In2La8Sn (Immm) by DFT-r2SCAN → DOS at the Fermi level 0.97 per eV per atom
Ca2S4ScY (P2/m) by DFT-r2SCAN → DOS at the Fermi level 0.38 per eV per atom
Au2Bi4Pd (R-3m) by r²SCAN+rVV10 → DOS at the Fermi level 0.44 per eV per atom
AgSe3 (I4/mmm) by DFT-r2SCAN → DOS at the Fermi level 0.45 per eV per atom
Sr6Au2In (Immm) by DFT-r2SCAN → DOS at the Fermi level 0.75 per eV per atom
SSn3Zr5 (P63/mcm) by DFT-r2SCAN → DOS at the Fermi level 0.40 per eV per atom
MgPt6Rh (P4/mmm) by DFT-r2SCAN → DOS at the Fermi level 1.16 per eV per atom
Co5P3Sc (Pnma) by DFT-r2SCAN → DOS at the Fermi level 0.27 per eV per atom
Au6HfTi2 (C2/m) by DFT-r2SCAN → DOS at the Fermi level 0.62 per eV per atom
Ni2PtTi3 (P2/m) by DFT-r2SCAN → DOS at the Fermi level 0.81 per eV per atom
Au4Ca2Si3Zn (P-4m2) by DFT-r2SCAN → DOS at the Fermi level 0.37 per eV per atom
CuMnNiS4 (Imma) by DFT-r2SCAN → DOS at the Fermi level 0.31 per eV per atom
Ruddlesden–Popper O7Ru2Sr3 (Ccce) by DFT-r2SCAN → DOS at the Fermi level 0.24 per eV per atom
Ag8OF6 (R-3) by DFT-r2SCAN → DOS at the Fermi level 0.074 per eV per atom
PtZn4 (I4/m) by DFT-r2SCAN → DOS at the Fermi level 0.21 per eV per atom
Mn2ScO6 (P-31m) by r²SCAN+U → DOS at the Fermi level 0.80 per eV per atom
GeP2Pd8 (C2/m) by DFT-r2SCAN → DOS at the Fermi level 0.37 per eV per atom
Sr3Ga2Si2 (Immm) by DFT-r2SCAN → DOS at the Fermi level 0.27 per eV per atom
BFe2Ga2Y (P4/mmm) by DFT-r2SCAN → DOS at the Fermi level 0.39 per eV per atom
B6ScTi2 (P6/mmm) by DFT-r2SCAN → DOS at the Fermi level 0.20 per eV per atom
Ge2La6Ru (P-62m) by DFT-r2SCAN → DOS at the Fermi level 0.77 per eV per atom
Au2Ca5Cu (Pbam) by DFT-r2SCAN → DOS at the Fermi level 0.53 per eV per atom
AsCHfNb (P63mc) by DFT-r2SCAN → DOS at the Fermi level 0.16 per eV per atom
Al2NaRbSi2 (P4mm) by DFT-r2SCAN → DOS at the Fermi level 0.16 per eV per atom